DFT results

Crystal  Symmetry  Method  Result
GeS  Imm2  r2SCAN+rVV10  electron effective mass along [010] 0.15 m_e; electron effective mass along the c axis 0.38 m_e; electron effective mass along a 1.2 m_e
Ba2B5O9(OH)  P21/c  r2SCAN meta-GGA  electron effective mass along [010] 0.60 m_e; me* (8° from c*) 0.76 m_e; effective electron mass at 8° to the a direction 0.98 m_e
Ga2BeLa2O7  P-421m  r2SCAN meta-GGA  electron effective mass in the ab plane 0.51 m_e; electron effective mass along the c axis 0.54 m_e
C10H20Cl2N4Pd  P21/c  r2SCAN+rVV10  electron effective mass along [010] 32 m_e; electron effective mass along the c axis 36 m_e
C11H13CuNO6  P21  r2SCAN+rVV10  electron effective mass along a 5.6 m_e; electron effective mass along [010] 46 m_e
GdRbSe4  P4/nbm  r2SCAN+rVV10  electron effective mass in the ab plane 0.38 m_e; electron effective mass along the c axis 3.7 m_e
GaPoBr  Pnnm  r2SCAN+rVV10  electron effective mass along the c axis 0.12 m_e; electron effective mass along a 0.23 m_e; electron effective mass along [010] 0.43 m_e
CaYCuTe2S  Cmcm  r2SCAN meta-GGA  electron effective mass along a 0.33 m_e; electron effective mass along [010] 0.68 m_e; electron effective mass along the c axis 0.85 m_e
alpha-CrO2H  R3m  r2SCAN+U+rVV10  electron effective mass in the ab plane 1.5 m_e; electron effective mass along the c axis 2.1 m_e
AgYCaSe2S  Cmcm  r2SCAN meta-GGA  electron effective mass along a 0.45 m_e; electron effective mass along [010] 1.1 m_e; electron effective mass along the c axis 1.3 m_e
LaPb2TlBr8  P2/m  r2SCAN+rVV10  electron effective mass along [010] 0.36 m_e; electron effective mass in a direction tilted 5 degrees from the c axis 2.0 m_e; electron mass in a direction 5° away from the perpendicular to the b–c plane 18 m_e
MoTaCsO6  Imma  r2SCAN meta-GGA  electron effective mass along a 1.3 m_e; electron effective mass along the c axis 5.3 m_e; electron effective mass along [010] 7.8 m_e
NiSb(PO4)2  P21/m  r2SCAN+U  electron effective mass along [010] 0.56 m_e; me* (8° from c*) 8.5 m_e; effective electron mass at 8° to the a direction 16 m_e
RhRb2Cl2F4  I4/mmm  r2SCAN meta-GGA  electron effective mass in the ab plane 27 m_e
LiYMo2O8  I-4  r2SCAN meta-GGA  electron effective mass in the ab plane 2.1 m_e; electron effective mass along the c axis 15 m_e
RhK2O3  P63/mcm  r2SCAN meta-GGA  electron effective mass along the c axis 5.1 m_e
NbCoCa2O6  P21/m  r2SCAN+U  electron effective mass along the c axis 18 m_e; effective electron mass along a* 20 m_e; electron effective mass along [010] 26 m_e
Ga2InTlBr8  I-4m2  r2SCAN+rVV10  electron effective mass in the ab plane 0.46 m_e; electron effective mass along the c axis 47 m_e
SnY2F8  C2/m  r2SCAN meta-GGA  electron mass 25° off the [10−1] direction 0.62 m_e; electron mass 3° off the [101] direction 2.2 m_e; electron effective mass along [010] 2.4 m_e
DyLiSe2  R-3m  r2SCAN meta-GGA  electron effective mass in the ab plane 0.41 m_e; electron effective mass along the c axis 0.54 m_e
C16H21N3  Cc  r2SCAN+rVV10  electron effective mass in a direction tilted 4 degrees from the c axis 3.1 m_e; electron mass in a direction 4° away from the perpendicular to the b–c plane 9.5 m_e; electron effective mass along [010] 14 m_e
MoSb2O6  P-1  r2SCAN meta-GGA  electron mass 15° off the [110] direction 0.76 m_e; electron mass 16° off the [1−10] direction 1.3 m_e
KRb2SbS4  I-42m  r2SCAN+rVV10  electron effective mass in the ab plane 0.72 m_e; electron effective mass along the c axis 0.68 m_e
V3BiBa2O11  P21/c  r2SCAN meta-GGA  effective electron mass at 3° to the a direction 4.9 m_e; electron effective mass along [010] 5.0 m_e; me* (3° from c*) 25 m_e
Nb3LiO8  C2/c  r2SCAN meta-GGA  electron mass in a direction 9° away from the perpendicular to the b–c plane 1.0 m_e; electron effective mass along [010] 2.2 m_e; electron effective mass in a direction tilted 9 degrees from the c axis 2.4 m_e
LuOAt  P4/nmm  r2SCAN+rVV10  electron effective mass in the ab plane 1.3 m_e; electron effective mass along the c axis 2.8 m_e
C13H18O6  C2  r2SCAN+rVV10  electron effective mass along the c axis 4.4 m_e
Cr2AlCsO8  C2/m  r2SCAN meta-GGA  electron effective mass along [010] 3.8 m_e; effective electron mass along a* 4.0 m_e; electron effective mass along the c axis 12 m_e
Ba3SrSn2  Ibam  r2SCAN meta-GGA  electron effective mass along a 0.11 m_e; electron effective mass along the c axis 0.14 m_e; electron effective mass along [010] 1.0 m_e
In2Mg3Se6  R3  r2SCAN+rVV10  electron effective mass in the ab plane 0.20 m_e; electron effective mass along the c axis 0.25 m_e
ZnIn2Po4  I-4  r2SCAN+rVV10  electron effective mass in the ab plane 0.039 m_e; electron effective mass along the c axis 0.067 m_e
SnScAgSeS2  Cmcm  r2SCAN meta-GGA  electron effective mass along [010] 0.38 m_e; electron effective mass along a 0.52 m_e; electron effective mass along the c axis 0.87 m_e